Computed values

At the DFT (PBEsol) level, W9Cu (Cmmm) shows a near-Fermi-level density of states (DOS, window half-width ≈ 0.2 eV) of 0.485 states/eV per atom.
According to MACE-MPA-0 (machine-learned potential), Mg3TiAg4 (P4/mmm) (remark: without LO-TO splitting) has an ω_max(Γ) of 233 1/cm.
According to r2SCAN+U, Cu2GaRhO4 (P-3m1) has an enthalpy of formation of -1.2 eV/atom.
At the r2SCAN meta-GGA level, Ir2Co4AlGa5 (I4/mmm) shows a near-Fermi-level density of states (DOS, window half-width ≈ 0.4 eV) of 0.349 states/eV per atom, a spin polarization around the Fermi energy of 19.99 %, a maximum zone-centre vibrational frequency of the computational cell of 346.6 1/cm, a largest atomic spin magnetic moment of 0.711 μ_B and an E_mix (ref. IrCo2Al3 and IrCo2Ga3, both P4/mmm) of 13.24 meV per atom.
At the r2SCAN+rVV10 level, Rb2LiPuBr6 (P21/c) shows an energy above the convex hull of 25 meV per atom, an E_coh of 3.53 eV/atom, a volumetric mass density of 4.58 g/cm^3 and a ΔEf with SOC of -1.931 eV/atom.
According to r2SCAN, for the best-conducting or the mean polarisation, Ca9Pd (P-31m) has an energy of the lowest-lying plasmon mode for the most conducting or the mean polarization of 4.01 eV.
At the HSE06 hybrid DFT level, Na3Cl2Br (P-3m1) shows an enthalpy of formation of -1.9 eV/atom.
According to r2SCAN+U, Ag3FeV2O8 (C2/c) has an energy above the convex hull of 0.0 meV per atom and a volumetric mass density of 5.63 g/cm^3.
According to r2SCAN meta-GGA, Y3Rh2Ga9 (Immm) has a compression modulus of 108 GPa.
At the r2SCAN meta-GGA level, ordered Y3In0.25Ga1.75 (I4/mcm) shows a mean net atomic charge of Y from Bader analysis of 1.46 e, a mean net atomic charge of In from Bader analysis of -2.25 e and a mean net atomic charge of Ga from Bader analysis of -2.19 e.
According to r2SCAN+rVV10, spinel CuCr2Te4 has an ω_max of 247 1/cm, a centroid of the phonon DOS of 145 1/cm, an equivalent Debye temperature for the first phonon frequency moment of 278 K, a largest phonon DOS gap of 27 1/cm, an E_ZPE of 26.9 meV per atom and a specific heat cv at 298 K of 0.246 kJ/(kg K).
At the r2SCAN+rVV10 level, C2Br2F4 (P21/c) shows a cell volume per atom of 17 A^3/atom.